Calculated properties

Within r2SCAN+rVV10, Pnma Sb2Se3(100) on I41/amd TiO2(112) is found to have a work of separation of 0.25 J/m², a shortest distance across of 2.78 Å and an interface dipole of -0.60 eV.
In the lab, undoped AsS (α-realgar, P21/c) shows a band gap of 2.4 eV. As_i⁰ in AsS [#19] (periodic cell with 32 atoms) was studied in HSE06+D3(BJ) (remark: doubtful), where its calculated widest gap near the Fermi level equals 1.041 eV.